DFT results

Within r2SCAN meta-GGA, a self-trapped hole in Ca2ZnO3 [Cmc21] is found to have a self-trapping energy of 0.57 eV, an Et − Ev of 1.32 eV and a structural distortion energy ΔE_dist of 0.75 eV. A self-trapped hole in zircon-type yttrium arsenate was studied in r2SCAN meta-GGA, where its self-trapping energy equals 0.55 eV, its Et − Ev equals 1.75 eV, its structural distortion energy ΔE_dist equals 1.20 eV and its hopping energy barrier E_hop equals 0.05 eV.